{"formula": "Al3In3As5Sb", "sg": "Cm", "xc": "r2SCAN", "conventional cell volume (24 atoms) [Å³]": 637.0}
{"formula": "CoMn3Y2Si4", "sg": "P-4m2", "xc": "PET-OMat-S (machine-learned potential)", "cell volume (10 atoms) [Å³]": 154.4}
{"formula": "Ba3CaS4", "sg": "Cmmm", "xc": "HSE06", "unit-cell volume [Å³]": 487.1, "number of atoms in the cell": 16}
{"formula": "lead metatantalate (PbTa2O6)", "sg": "P-31m", "xc": "PBEsol", "cell volume (Z = 1) [Å³]": 129.6}
{"formula": "AlLaSi2", "sg": "P-3m1", "xc": "r2SCAN", "conventional cell volume [Å³]": 173.4, "number of atoms in the cell": 8}
{"formula": "Os2B3", "sg": "P63/mmc", "xc": "r2SCAN", "volume of the unit cell [Å³]": 95.61, "number of formula units Z": 2, "volume per atom [Å³]": 9.561}
{"formula": "BiCdNa", "sg": "F-43m", "xc": "HSE06", "cell volume [Å³]": 360.8, "number of formula units Z": 4}
{"formula": "Ir2ScSi2", "sg": "I4/mmm", "xc": "r2SCAN", "cell volume [Å³]": 156.1, "number of formula units Z": 2}
{"formula": "Ag3Sc2Mg2", "sg": "R-3m", "xc": "r2SCAN", "volume of the unit cell (hexagonal axes, Z = 3) [Å³]": 431.0}
{"formula": "HfO2", "sg": "Pca21", "xc": "r2SCAN", "conventional cell volume [Å³]": 131.8, "number of formula units Z": 4, "volume per atom [Å³]": 10.98}
{"formula": "InScS2", "sg": "R-3m", "xc": "HSE03", "cell volume V (hexagonal axes) [Å³]": 273.3, "number of formula units Z": 3, "volume per atom [Å³]": 22.77}
{"formula": "V3RbGe2O9", "sg": "P63/mmc", "xc": "PBE+U", "cell volume V [Å³]": 435.3, "number of formula units Z": 2, "volume per atom [Å³]": 14.51}
{"formula": "NpAcNa2Cl8", "sg": "P2/m", "xc": "r2SCAN+rVV10", "cell volume [Å³]": 317.0, "number of formula units Z": 1, "volume per atom [Å³]": 26.42}
{"formula": "TiZrN2", "sg": "C2/m", "xc": "PET-OMat-S (machine-learned potential)", "cell volume [Å³]": 175.7, "number of formula units Z": 4}
{"formula": "ZnNa2GeS4", "sg": "Pc", "xc": "r2SCAN", "volume of the unit cell [Å³]": 369.8, "number of formula units Z": 2, "volume per atom [Å³]": 23.11}
{"formula": "Mo2ScO6", "sg": "P21/c", "xc": "r2SCAN", "volume of the unit cell (Z = 2) [Å³]": 204.1}
{"formula": "PdNi", "sg": "P63/mmc", "xc": "EAM (force field)", "unit cell volume (4 atoms) [Å³]": 52.85}
{"formula": "Zn2Hg2Cd3S7", "sg": "R3m", "xc": "PET-OMat-S (machine-learned potential)", "volume of the conventional unit cell (hexagonal axes, 42 atoms) [Å³]": 1034}
{"formula": "GaNb", "sg": "Cmcm", "xc": "SevenNet-0 (machine-learned potential)", "unit cell volume [Å³]": 133.9, "number of formula units Z": 4}
{"formula": "FrPtSb", "sg": "P21/c", "xc": "r2SCAN+rVV10", "cell volume V (Z = 4) [Å³]": 418.9}
{"formula": "GaAlAsSb", "sg": "P3m1", "xc": "WC", "conventional cell volume [Å³]": 103.4, "number of formula units Z": 1, "volume per atom [Å³]": 25.86}
{"formula": "Al10Co2NbTi", "sg": "I4/mmm", "xc": "PET-OMat-S (machine-learned potential)", "unit-cell volume [Å³]": 432.9, "number of formula units Z": 2}
{"formula": "Au2Co2Se5", "sg": "P2/m", "xc": "r2SCAN+rVV10", "volume of the unit cell (18 atoms) [Å³]": 358.4}
{"formula": "Mg3Al2SnO8", "sg": "Cm", "xc": "r2SCAN", "volume of the conventional unit cell [Å³]": 297.6, "number of atoms in the cell": 28}
{"formula": "Ag2GaAl", "sg": "C2/c", "xc": "r2SCAN", "unit cell volume [Å³]": 266.2, "number of atoms in the cell": 16}
{"formula": "ThCa2Br6", "sg": "P3m1", "xc": "rev-vdW-DF2", "unit cell volume (9 atoms) [Å³]": 281.4}
{"formula": "marcasite-type ruthenium diantimonide", "xc": "PBEsol", "conventional cell volume (Z = 2) [Å³]": 126.0}
{"formula": "LiRbCl2", "sg": "Cmcm", "xc": "PBE0", "conventional cell volume (16 atoms) [Å³]": 435.8}
{"formula": "zinc-blende GaAs", "sg": "F-43m", "xc": "PET-OMat-S (machine-learned potential)", "unit cell volume [Å³]": 190.6, "number of formula units Z": 4}
{"formula": "AuTlI2", "sg": "C2/m", "xc": "SCAN+rVV10", "unit cell volume (Z = 2) [Å³]": 319.4}
{"formula": "tin monophosphide (SnP)", "sg": "P-3m1", "xc": "r2SCAN+rVV10", "unit cell volume (Z = 2) [Å³]": 102.0}
{"formula": "Bi2Se", "sg": "P-3m1", "xc": "r2SCAN+D4", "volume of the conventional unit cell [Å³]": 288.4, "number of atoms in the cell": 9}